high-temperature tetragonal NbPO5 by GGA-PBE → unit cell volume (Z = 2) 176.1 Å³